| Compound | Symmetry | Theory | Result |
|---|---|---|---|
| aluminium | I4₁/amd | PBE | unit cell volume 76.48 Å³; number of atoms in the cell 4 |
| ZnPo | F-43m | r2SCAN+rVV10 | unit cell volume 248.6 Å³; number of formula units Z 4 |
| grossite monocalcium dialuminate | - | HSE06 | unit cell volume 597.2 Å³; number of formula units Z 4; volume per atom 12.44 Å³ |
| Fe₃VO₆ | R3 | r2SCAN | unit cell volume (hexagonal axes, Z = 3) 299.1 Å³ |
| Ba₂Ag₅Zn₅ | Amm2 | r2SCAN | unit cell volume 515.5 Å³; number of atoms in the cell 24 |
| Be₂ThB₂O₇ | Pmn2₁ | r2SCAN+rVV10 | unit cell volume (24 atoms) 199.7 Å³ |
| PbSiCl6 | P312 | PBE+D3(BJ) | unit cell volume (8 atoms) 236.8 Å³; volume per atom 29.60 Å³ |
| Ag₂CaI₄ | C2/m | PET-OMAD-S (machine-learned potential) | unit cell volume 495.7 Å³; number of atoms in the cell 14 |
| MgZn₄STe₄ | I4̄ | r2SCAN | unit cell volume 548.6 Å³; number of formula units Z 2 |
| SnBeS₂ | P4mm | rev-vdW-DF2 | unit cell volume 82.38 Å³; number of atoms in the cell 4 |
| Sc₂WMn₆ | I4₁/amd | PBEsol | unit cell volume 464.4 Å³; number of atoms in the cell 36; volume per atom 12.90 Å³ |
| Mn2Ir2Al | R-3m | r2SCAN | unit cell volume (hexagonal axes) 415.5 Å³; number of formula units Z 6 |
| skutterudite BaRu₄Sb₁₂ | - | r2SCAN | unit cell volume 827.6 Å³; number of formula units Z 2 |
| VNi | P2₁/m | r2SCAN+rVV10 | unit cell volume 46.16 Å³; number of formula units Z 2 |
| AgCd₂AlS₄ | Pmn2₁ | r2SCAN+rVV10 | unit cell volume 367.8 Å³; number of formula units Z 2 |
| Ir2Pt | Cmcm | PBEsol | unit cell volume 172.4 Å³; number of formula units Z 4; volume per atom 14.37 Å³ |
| YAl2In3Te6 | C2/m | LDA | unit cell volume 688.7 Å³; number of formula units Z 2 |
| Al₆As₅Se | C2/m | SOGGA | unit cell volume (Z = 2) 433.1 Å³ |
| Ba₄As₂S | Fd3̄m | PBE0 | unit cell volume 2461 Å³; number of atoms in the cell 56 |
| TaCr₇ | I4/mmm | PBEsol | unit cell volume 191.8 Å³; number of formula units Z 2 |
| MoMg₆ | Fm3̄m | LDA | unit cell volume 593.0 Å³; number of formula units Z 4; volume per atom 21.18 Å³ |
| MgCdCr₄Se₈ | F4̄3m | MACE-MPA-0 (machine-learned potential) | unit cell volume 1274 Å³; number of formula units Z 4; volume per atom 22.74 Å³ |
| Cd₃ZnTe₂Se₂ | P1 | Stillinger-Weber (force field) | unit cell volume 234.5 Å³; number of formula units Z 1; volume per atom 29.31 Å³ |
| YSc₂InN | P4/mmm | LDA | unit cell volume 90.61 Å³; number of formula units Z 1; volume per atom 18.12 Å³ |